First-principles data

Y2FeC [No. 71], +0.5% (001) biaxial strain
functional: PBEsol
density of states within about 0.2 eV of the Fermi energy: 0.814 states/eV per atom
mean Fermi speed: 2.883 10⁵ m/s
spin polarization near E_F: 6.33 %
highest spin moment of any atom: 0.897 μB
E(ε) − E(0): 0.676 meV atom⁻¹
direction-averaged in-plane stress σ_ip (positive for tension): 1.075 GPa